Crystal, Symmetry, Case, Theory, Result
KAuCl4, P21/c, holes in the valence band, HSE06+SOC, maximum S²σ/τ at 300 K 5.0 ×10¹⁰ W/(m K² s); maximum S²σ/τ at 600 K 5.9 ×10¹⁰ W/(m K² s); maximum S²σ/τ at 900 K 6.5 ×10¹⁰ W/(m K² s)
La3Ir2Ga4, C2/m, -, r2SCAN, rigidity modulus 28.1 GPa; modulus of elasticity 75.2 GPa; Poisson ratio 0.34; density ρ 8.82 g/cm³; modulus of hydrostatic compression 71.4 GPa; universal elastic anisotropy (AU) 0.65